Calculated properties

With r2SCAN+rVV10, we obtain for trigonal SrSb$_{2}$O$_{6}$(10$\bar{1}$2) deposited on cubic AgCl(100) a separation work of 0.75 J/m^2, a shortest interatomic distance across the interface of 2.29 angstrom and an interfacial dipole energy of 0.28 eV.

With r²SCAN, we obtain for PdV4Se8 in F-43m a magnetic moment of 0.52 μ_B/atom.

With r²SCAN, we obtain for La$_{5}$Mg$_{4}$Zn$_{4}$ in I4/m, tetragonal an elastic constant C$_{11}$ of 56.8 GPa, an elastic constant C$_{12}$ of 42.1 GPa, an elastic constant C$_{13}$ of 29.0 GPa, an elastic constant C$_{33}$ of 65.5 GPa, an elastic constant C$_{44}$ of 27.4 GPa and an elastic constant C$_{66}$ of 22.9 GPa.

With rigid-ion Morse (force field), we obtain for strontium orthostannate (Sr$_{2}$SnO$_{4}$) in P4$_{2}$/ncm, tetragonal (uniaxial strain ∥ [001]: +1%) (remark: doubtful) a volume of 15.1 Å³/atom.

Calculations on the (10$\bar{1}$) face of iron(II) oxide (FeO) in C2/c, monoclinic (FeO-terminated, with FeO beneath) with r2SCAN+U yield an atom-projected moment m of the Fe atoms closest to the surface of 3.32 Bohr magnetons.

With PBE0, we obtain for Ti$_{2}$NbO$_{6}$ in P4$_{2}$/mnm, tetragonal a maximum on-site magnetic moment of 0.64 Bohr magnetons, a magnetisation μ$_{0M}$ of 0.00 T and an energy of the lowest non-ferromagnetic order relative to the ferromagnetic state of -7 meV per magnetic atom.

With HSE, we obtain for the Ga$_{Si}$–S$_{C}$ pair in 4H-silicon carbide a binding energy E$_{b}$ ((Ga$_{Si}$–S$_{C}$)$^{•}$ formed from Ga$_{Si}$′ + S$_{C}^{••}$, energy cost of separating the pair) of 1.38 eV and a binding energy E$_{b}$ ((Ga$_{Si}$–S$_{C}$)$^{×}$ formed from Ga$_{Si}$′ + S$_{C}^{•}$, energy cost of separating the pair) of 0.98 eV.

With r²SCAN, we obtain for LaCu2Zn in R3m a Fermi-level DOS projected onto La 5d orbitals (per eV per La atom) of 1.80, a Fermi-level DOS projected onto La 4f orbitals (per eV per La atom) of 0.15, a Fermi-level DOS projected onto Cu 3d orbitals (per eV per Cu atom) of 0.11 and a Fermi-level DOS projected onto Zn 3d orbitals (per eV per Zn atom) of 0.014.

Calculations on Sr$_{2}$Ga$_{2}$Al$_{3}$ in C2/m, monoclinic with r²SCAN yield a lightness (L*) of 78, a CIELAB a* of 0.00, a b* of -2 and a CIELAB chroma C* of 2.

With r²SCAN, we obtain for Ni$_{2}$AuAl in P4/mmm, tetragonal a lightness (L*) of 82, a CIELAB a* of 1, a b* of 5 and a CIELAB chroma C* of 5.

With r2SCAN+U, we obtain for manganese pyrophosphate (Mn$_{2}$P$_{2}$O$_{7}$) in P2$_{1}$/c, monoclinic an average vibrational frequency of the manganese atoms of 185 1/cm, an average vibrational frequency of the phosphorus atoms of 643 1/cm and an average vibrational frequency of the oxygen atoms of 509 1/cm.

With r²SCAN, we obtain for La$_{2}$Pt$_{4}$Ga$_{5}$ in Fmmm, orthorhombic an E$_{f}$ of -0.94 eV/atom.

With r²SCAN, we obtain for NdTa$_{3}$O$_{9}$ in P2$_{1}$/m, monoclinic (remark: has imaginary modes) a most negative vibrational frequency of the lattice of -55 1/cm and a high-frequency edge of the phonon DOS of 964 1/cm.

With PET-OMAD-S (machine-learned potential), we obtain for AlSbAs$_{2}$ in Cm, monoclinic a min. optical phonon freq. at Γ (imag. as negative) of 98.58 1/cm.

Calculations on MoGaAl4 in Cmc21 with r²SCAN yield a 450 nm reflectance of 59 %, a 550 nm reflectance of 54 %, a 633 nm reflectance of 55 % and a 650 nm reflectance of 56 %.

With r2SCAN+rVV10, we obtain for CsCu$_{2}$NbTe$_{4}$ in Pna2$_{1}$, orthorhombic an average Bader volume per Cs atom of 39.1 Å³, an average Bader volume per Cu atom of 16.1 Å³, an average Bader volume per Nb atom of 16.8 Å³ and an average Bader volume per Te atom of 41.4 Å³.

Calculations on Ba$_{2}$YFeO$_{6}$ in Fm$\bar{3}$m, cubic with HSE yield an optical dielectric constant of 5.84, an index of refraction of 2.42, a birefringence of 0.000, a sub-gap reflectivity R of 0.172 and an α$_{e}$ of 20.3 Å³ per formula unit.

Calculations on CoCr$_{2}$Se$_{3}$S in Cm, monoclinic with r²SCAN yield a calculated VBM–CBM gap of 0.41 eV.

Calculations on YHf$_{2}$Al$_{4}$ in I4/mmm, tetragonal with GGA-PBEsol yield a volume of 19.8 Å³/atom.

With r²SCAN, we obtain for SrPd$_{4}$In$_{6}$ in I$\bar{4}$2m, tetragonal an average Bader volume per Sr atom of 19.6 Å³, an average Bader volume per Pd atom of 21.6 Å³ and an average Bader volume per In atom of 23.6 Å³.

Calculations on potassium tetraperoxovanadate (K$_{3}$V(O$_{2}$)$_{4}$) in I$\bar{4}$2m, tetragonal with r²SCAN yield an elastic constant C$_{11}$ of 90.0 GPa, an elastic constant C$_{12}$ of 27.1 GPa, an elastic constant C$_{13}$ of 18.9 GPa, an elastic constant C$_{33}$ of 59.4 GPa, an elastic constant C$_{44}$ of 15.0 GPa and an elastic constant C$_{66}$ of 16.1 GPa.

Calculations on Ba3ZnW2O9 in C2 with r2SCAN+U yield an E_above_hull of 46 meV/atom and a mass density of 8.07 g/cm³.

With HSE, we obtain for NiScO(BO$_{3}$) in Pmc2$_{1}$, orthorhombic a calculated VBM–CBM gap of 4.63 eV.

With r²SCAN, we obtain for the (110) surface of LaP3O9 in C2221 (ending in LaO over 2 O) an outward displacement of the outermost O atoms relative to the slab centre of -0.01 angstrom and an outward displacement of the outermost La atoms relative to the slab centre of -0.30 angstrom.

With r2SCAN+rVV10, we obtain for K$_{2}$CuNbSe$_{4}$ in Fddd, orthorhombic a volume of 28.4 Å³/atom.

With r²SCAN, we obtain for Ca$_{2}$TiPt$_{3}$Si$_{4}$ in P$\bar{4}$m2, tetragonal a bare conduction-electron plasma energy E$_{p}$ of 3.67 eV, a lowest of the three principal unscreened plasma energies of 1.93 eV, a lowest plasmon energy of 17.28 eV, a LSPR quality factor −ε′/ε″ (λ = 633 nm) of 0.13, a solar absorptance of an opaque sample of 42 % and a T$_{lum}$ (film thickness 10 nm) of 24 %.

Calculations on Ni$_{3}$ZnGaAl in P4mm, tetragonal with r²SCAN yield a mass density of 7.97 g/cm³, an energy relative to competing phases of 13 meV/atom, a cohesive energy per atom of 4.08 eV/atom and a total density of states (TDOS) at E$_{F}$ of 0.46 per eV per atom.

With r2SCAN+rVV10 with HSE06 band edges, we obtain for a F$_{Se}$ center in KAgHfTe$_{2}$Se in P2$_{1}$/m, monoclinic (at the defect's most favorable μ limit) a defect formation energy at mid-gap of 1.47 eV.

With r2SCAN+U, we obtain for ferric oxide (Fe$_{2}$O$_{3}$) in Pna2$_{1}$, orthorhombic (temp. 600 K) a frequency below which phonons contribute 50% of κ$_{L}$ of 62 1/cm and a frequency below which phonons contribute 90% of κ$_{L}$ of 211 1/cm.

With r2SCAN+U+rVV10, we obtain for C$_{6}$H$_{10}$CoN$_{2}$O$_{8}$ in C2/c, monoclinic a conduction-band effective mass of 3.20 mₑ.

With r2SCAN, against HSE06's band edges, we obtain for a F$_{i}$ center in LiNbO3-type zinc metastannate in R3c, rhombohedral a donor energy level below the bottom of the conduction band of 1.33 eV, an ionisation energy of the defect's deepest level with respect to the closer band edge of 1.33 eV and a defect acceptor level above the valence band edge of 1.82 eV.

Calculations on AlGaP$_{2}$Te$_{4}$Se$_{4}$ in P1, triclinic (uniaxial strain ∥ [100]: +0.5%) with GGA-PBEsol yield a hole effective mass m$_{h}$* harmonically averaged over directions of 0.304 mₑ, a ΔE vs. the undeformed cell of 0.095 meV/atom and a tension-positive uniaxial stress of 0.235 GPa.